Compound; Space group; Functional; Result
NbS; Pm-3m; DFT-PBEsol; "volume of the conventional unit cell (6 atoms) 108.7 Å³; volume per atom 18.12 Å³"
ZrTiGe₂; R3̄m, #166; PET-MAD-S 1.6 (machine-learned potential); "cell volume V (hexagonal axes) 225.2 Å³; number of formula units Z 3; volume per atom 18.77 Å³"
Sc₂TaCo₃; Cmmm, #65; DFT (r2SCAN); "cell volume 181.7 Å³; number of atoms in the cell 12"
CsCl-type calcium telluride; -; r²SCAN+rVV10; "cell volume 59.18 Å³; number of formula units Z 1; volume per atom 29.59 Å³"
AgPdF3; I4/mcm; DFT (r2SCAN); "unit cell volume 281.0 Å³; number of formula units Z 4"
SrAgGa3; I4mm; MACE-MPA-0 (machine-learned potential); volume of the unit cell (Z = 2) 221.2 Å³
HfSiF₈; P2₁, #4; r²SCAN+rVV10; "conventional cell volume 546.0 Å³; number of formula units Z 4; volume per atom 13.65 Å³"
Y₄AuAl₁₂; Im3̄m, #229; DFT (r2SCAN); conventional cell volume (Z = 2) 649.7 Å³
GaAlNSb; Pmm2, #25; PET-OMat-S (machine-learned potential); "unit cell volume (Z = 1) 75.92 Å³; volume per atom 18.98 Å³"
La₂MnGaO₆; P2₁/c, #14; r²SCAN+U; unit cell volume (Z = 2) 241.8 Å³
NaLiAu₂Br₄; P2/m, #10; DFT (r2SCAN); "cell volume V 233.1 Å³; number of formula units Z 1; volume per atom 29.13 Å³"
NbW; Cmmm, #65; DFT-PBEsol; "volume of the unit cell (Z = 2) 65.83 Å³; volume per atom 16.46 Å³"